Computed values

We ran r2SCAN+U on trigonal SrMgVF₆ [P3̄1c] and found that its quadrupole coupling size (Mg) is 1.43 MHz, its highest NQR line (Mg) is 0.429 MHz, its field gradient Vzz (V) is 0.85 ×10²¹ V/m², its field gradient's asymmetry (V) is 0.00, its quadrupole coupling size (V) is 1.07 MHz and its highest NQR line (V) is 0.229 MHz. When trigonal Ba₂CaSn₆ [P3̄m1] is calculated with r2SCAN, the quadrupole coupling size (Ca) is 1.54 MHz, the highest NQR line (Ca) is 0.330 MHz, the field gradient Vzz (Sn) is -14.1 ×10²¹ V/m² and the field gradient's asymmetry (Sn) is 0.73. When orthorhombic Ba₂CaPd [Pnna] is calculated with r2SCAN, the quadrupole coupling size (Ca) is 3.07 MHz, the highest NQR line (Ca) is 0.657 MHz, the field gradient Vzz (Pd) is 2.38 ×10²¹ V/m², the field gradient's asymmetry (Pd) is 0.49, the quadrupole coupling size (Pd) is 38.0 MHz and the highest NQR line (Pd) is 10.9 MHz. We ran r2SCAN on Zr3Mn3Ge2Si [P-62m] and found that its quadrupole coupling size (Mn) is 8.26 MHz, its highest NQR line (Mn) is 2.43 MHz, its field gradient Vzz (Ge) is -3.49 ×10²¹ V/m², its field gradient's asymmetry (Ge) is 0.00, its quadrupole coupling size (Ge) is 16.5 MHz and its highest NQR line (Ge) is 2.76 MHz. When tetragonal BaLaCuO₂(BO₃) [P4bm] is calculated with r2SCAN, the quadrupole coupling size (La) is 2.09 MHz, the highest NQR line (La) is 0.448 MHz, the field gradient Vzz (Cu) is -8.79 ×10²¹ V/m², the field gradient's asymmetry (Cu) is 0.09, the quadrupole coupling size (Cu) is 46.8 MHz and the highest NQR line (Cu) is 23.4 MHz. We ran r2SCAN on MoCo3Ga2 [P4/mmm] and found that its quadrupole coupling size (Ga) is 6.45 MHz and its highest NQR line (Ga) is 3.22 MHz. We ran r2SCAN on Mg2CoRuP2 [Ibam] and found that its quadrupole coupling size (Co) is 19.5 MHz, its highest NQR line (Co) is 3.97 MHz, its field gradient Vzz (Ru) is -3.58 ×10²¹ V/m², its field gradient's asymmetry (Ru) is 0.69, its quadrupole coupling size (Ru) is 39.8 MHz and its highest NQR line (Ru) is 11.1 MHz. We ran r2SCAN on orthorhombic KLiSb₂S₄ [Cmcm] and found that its quadrupole coupling size (Li) is 0.100 MHz, its highest NQR line (Li) is 0.054 MHz, its field gradient Vzz (Sb) is 1.42 ×10²¹ V/m², its field gradient's asymmetry (Sb) is 0.58, its quadrupole coupling size (Sb) is 18.6 MHz and its highest NQR line (Sb) is 5.27 MHz. We ran r2SCAN on orthorhombic Zr₂Co₂Si [Cmmm] and found that its quadrupole coupling size (Co) is 89.0 MHz, its highest NQR line (Co) is 18.9 MHz, its field gradient Vzz (Si) is -6.56 ×10²¹ V/m² and its field gradient's asymmetry (Si) is 0.76. When tetragonal Sc₂NiCu [P4/mmm] is calculated with r2SCAN, the quadrupole coupling size (Ni) is 0.746 MHz, the highest NQR line (Ni) is 0.373 MHz, the field gradient Vzz (Cu) is -0.24 ×10²¹ V/m², the field gradient's asymmetry (Cu) is 0.00, the quadrupole coupling size (Cu) is 1.27 MHz and the highest NQR line (Cu) is 0.636 MHz. When PdPtBi [C2/m] is calculated with r2SCAN, the quadrupole coupling size (Bi) is 56.0 MHz and the highest NQR line (Bi) is 8.74 MHz. We ran r2SCAN+rVV10 on monoclinic Cs₂ThBr₂Cl₄ [C2/m] and found that its quadrupole coupling size (Th) is 1083 MHz, its highest NQR line (Th) is 297 MHz, its field gradient Vzz (Br) is 6.33 ×10²¹ V/m², its field gradient's asymmetry (Br) is 0.52, its quadrupole coupling size (Br) is 47.3 MHz and its highest NQR line (Br) is 24.7 MHz. When SrMnRuAs2 [I-4m2] is calculated with r2SCAN, the quadrupole coupling size (Mn) is 25.7 MHz, the highest NQR line (Mn) is 7.21 MHz, the field gradient Vzz (Ru) is 2.51 ×10²¹ V/m², the field gradient's asymmetry (Ru) is 0.20, the quadrupole coupling size (Ru) is 27.9 MHz and the highest NQR line (Ru) is 8.30 MHz. When monoclinic Bi₂NiTiO₆ [P2₁/c] is calculated with r2SCAN+U, the quadrupole coupling size (Ni) is 3.59 MHz, the highest NQR line (Ni) is 1.83 MHz, the field gradient Vzz (Ti) is 0.51 ×10²¹ V/m², the field gradient's asymmetry (Ti) is 0.66, the quadrupole coupling size (Ti) is 3.03 MHz and the highest NQR line (Ti) is 0.620 MHz. When monoclinic RbKCrS₃ [C2/c] is calculated with r2SCAN+rVV10, the quadrupole coupling size (K) is 2.25 MHz, the highest NQR line (K) is 1.18 MHz, the field gradient Vzz (Cr) is -5.73 ×10²¹ V/m², the field gradient's asymmetry (Cr) is 0.69, the quadrupole coupling size (Cr) is 20.8 MHz and the highest NQR line (Cr) is 11.2 MHz. When CrNi2Pd6 [Fmmm] is calculated with r2SCAN, the quadrupole coupling size (Ni) is 27.7 MHz and the highest NQR line (Ni) is 13.9 MHz. When tetragonal MgGaN [P4/nmm] is calculated with r2SCAN, the quadrupole coupling size (Ga) is 64.3 MHz, the highest NQR line (Ga) is 32.1 MHz, the field gradient Vzz (N) is 3.90 ×10²¹ V/m², the field gradient's asymmetry (N) is 0.00, the quadrupole coupling size (N) is 1.93 MHz and the highest NQR line (N) is 1.45 MHz. When orthorhombic BaAuInSn₂ [Imm2] is calculated with r2SCAN, the quadrupole coupling size (In) is 159 MHz and the highest NQR line (In) is 25.4 MHz. When orthorhombic NiSO₄ [Cmcm] is calculated with r2SCAN+U, the quadrupole coupling size (S) is 1.80 MHz and the highest NQR line (S) is 0.999 MHz. We ran r2SCAN on orthorhombic ZrVCo [Imma] and found that its quadrupole coupling size (V) is 1.34 MHz, its highest NQR line (V) is 0.273 MHz, its field gradient Vzz (Co) is -1.53 ×10²¹ V/m², its field gradient's asymmetry (Co) is 0.17, its quadrupole coupling size (Co) is 15.5 MHz and its highest NQR line (Co) is 3.31 MHz. When monoclinic Zr₅O₂N [C2/c] is calculated with r2SCAN, the quadrupole coupling size (N) is 0.318 MHz and the highest NQR line (N) is 0.288 MHz. When Rb3SrIn3I8 [R-3m] is calculated with r2SCAN+rVV10, the quadrupole coupling size (Sr) is 2.68 MHz, the highest NQR line (Sr) is 0.447 MHz, the field gradient Vzz (In) is 0.83 ×10²¹ V/m², the field gradient's asymmetry (In) is 0.76, the quadrupole coupling size (In) is 15.5 MHz and the highest NQR line (In) is 2.46 MHz. We ran r2SCAN on orthorhombic ZrNbCo [Fmmm] and found that its quadrupole coupling size (Nb) is 35.6 MHz, its highest NQR line (Nb) is 5.94 MHz, its field gradient Vzz (Co) is 1.61 ×10²¹ V/m², its field gradient's asymmetry (Co) is 0.49, its quadrupole coupling size (Co) is 16.4 MHz and its highest NQR line (Co) is 3.42 MHz. We ran r2SCAN on orthorhombic BiGaO₃ [Pcca] and found that its quadrupole coupling size (Ga) is 16.0 MHz and its highest NQR line (Ga) is 8.20 MHz.